First-principles data

Within EAM (force field), intermetallic Ti2CuAl2 in R3m, no. 160 (-2% uniaxial strain along [0001]) is found to have an energy relative to the unstrained cell of 2.195 meV/atom and a uniaxial stress, positive in tension of -2.177 GPa.
L12 Mn3Ge in Pm-3m, no. 221 (+2% biaxial strain in the (001) plane) was studied in HSEsol (remark: doubtful), where its energy relative to the unstrained cell equals 4.090 meV/atom and its mean in-plane stress, positive in tension equals 2.183 GPa.
Within BLYP, YAl3O6 (yttrium aluminum oxide) in R3, no. 146 (+2.25% uniaxial strain along [0001]) is found to have an energy relative to the unstrained cell of 3.890 meV/atom and a uniaxial stress, positive in tension of 5.502 GPa.
Within DFT-r2SCAN, intermetallic Co4RhNiAl6 in Imm2, no. 44 (+0.5% uniaxial strain along [001]) (remark: doubtful) is found to have an energy relative to the unstrained cell of 0.213 meV/atom and a uniaxial stress, positive in tension of 1.362 GPa.
BaScLiSSe2 in Cmcm, no. 63 (+2% biaxial strain in the (100) plane) was studied in vdW-DF3-opt1, where its energy relative to the unstrained cell equals 5.821 meV/atom and its mean in-plane stress, positive in tension equals 2.097 GPa.
B5N3PAs in Imm2, no. 44 (+4.5% biaxial strain in the (100) plane) was studied in PET-OMAD-S (machine-learned potential), where its energy relative to the unstrained cell equals 51.69 meV/atom and its mean in-plane stress, positive in tension equals 20.73 GPa.
Pb2Cd2S3Te in Cm, no. 8 (-0.8% uniaxial strain along [010]) was studied in DFT-PBEsol, where its energy relative to the unstrained cell equals 0.292 meV/atom and its uniaxial stress, positive in tension equals -0.474 GPa.
Within MACE-MPA-0 (machine-learned potential), FeSi-type PtAl (+3.6% uniaxial strain along [111], other dimensions held) is found to have an energy relative to the unstrained cell of 14.07 meV/atom and a uniaxial stress, positive in tension of 7.992 GPa.
Within PET-MAD-S 1.6+D3(BJ) (machine-learned potential), AlBN2 in Pmn21, no. 31 (-1.5% biaxial strain in the (001) plane, other dimensions held) is found to have an energy relative to the unstrained cell of 8.388 meV/atom and a mean in-plane stress, positive in tension of -11.70 GPa.
La2CuP2O in C2/m (-1% biaxial strain in the (001) plane) was studied in MACE-MPA-0 (machine-learned potential), where its energy relative to the unstrained cell equals 2.234 meV/atom and its mean in-plane stress, positive in tension equals -1.808 GPa.
Within PET-OMat-S (machine-learned potential), intermetallic MoNi4 in I4/m, no. 87 (+1.5% uniaxial strain along [110], other dimensions held) is found to have an energy relative to the unstrained cell of 2.587 meV/atom and a uniaxial stress, positive in tension of 4.690 GPa.
Within PET-OMat-S (machine-learned potential), Pd2In3 in P-3m1 (-1.6% biaxial strain in the (0001) plane) is found to have an energy relative to the unstrained cell of 4.580 meV/atom and a mean in-plane stress, positive in tension of -2.253 GPa.
beta-cristobalite-type germania in I-42d, no. 122 (-1.2% uniaxial strain along [001]) was studied in DFT-r2SCAN, where its energy relative to the unstrained cell equals 0.268 meV/atom and its uniaxial stress, positive in tension equals -0.402 GPa.
Cu3SbS4 in P-43m (+2.4% uniaxial strain along [111], other dimensions held) was studied in DFT-HSE06, where its energy relative to the unstrained cell equals 4.372 meV/atom and its uniaxial stress, positive in tension equals 2.902 GPa.
Within MACE-MPA-0 (machine-learned potential), thortveitite-type scandium pyrogermanate (-3% biaxial strain in the (100) plane) is found to have an energy relative to the unstrained cell of 14.28 meV/atom and a mean in-plane stress, positive in tension of -5.921 GPa.
Within SevenNet-0 (machine-learned potential), Ti2Pt2Ni2InAl in P-4m2 (+1% uniaxial strain along [001]) is found to have an energy relative to the unstrained cell of 0.183 meV/atom and a uniaxial stress, positive in tension of 0.390 GPa.
Within revTPSS, Cu2GaAlO4 (copper gallium aluminum oxide) in P-3m1, no. 164 (+1.6% biaxial strain in the (0001) plane, other dimensions held) is found to have an energy relative to the unstrained cell of 4.571 meV/atom and a mean in-plane stress, positive in tension of 5.216 GPa.
Within DFT-PBEsol, chalcopyrite copper gallium selenide in I-42d, no. 122 (+1.5% biaxial strain in the (110) plane) is found to have an energy relative to the unstrained cell of 3.870 meV/atom and a mean in-plane stress, positive in tension of 1.901 GPa.
AgCuMgSnTe4 in I-4, no. 82 (+2% uniaxial strain along [001], other dimensions held) was studied in r²SCAN+D3(BJ)-ATM, where its energy relative to the unstrained cell equals 2.250 meV/atom and its uniaxial stress, positive in tension equals 1.143 GPa.
sphalerite-type cadmium selenide (+2% uniaxial strain along [110], other dimensions held) was studied in MACE-MPA-0+D3(BJ) (machine-learned potential), where its energy relative to the unstrained cell equals 2.245 meV/atom and its uniaxial stress, positive in tension equals 1.228 GPa.
Ba2HfGeO6 in P4/mmm, no. 123 (-1% uniaxial strain along [100]) was studied in DFT-PBEsol, where its energy relative to the unstrained cell equals 1.135 meV/atom and its uniaxial stress, positive in tension equals -2.803 GPa.
Mg3MoN4 (magnesium molybdenum nitride) in Pmn21, no. 31 (+1.5% biaxial strain in the (010) plane, other dimensions held) was studied in DFT-r2SCAN, where its energy relative to the unstrained cell equals 4.697 meV/atom and its mean in-plane stress, positive in tension equals 4.087 GPa.
Within PET-OMat-S (machine-learned potential), AlTeS in P21/c (+1.5% shear strain between [010] and [001]) is found to have an energy relative to the unstrained cell of 1.157 meV/atom and a shear stress of 1.011 GPa.
Within r²SCAN+D3(BJ), Na2AsPS4 in P1, no. 1 (+2% uniaxial strain along [001]) is found to have an energy relative to the unstrained cell of 0.470 meV/atom and a uniaxial stress, positive in tension of 0.315 GPa.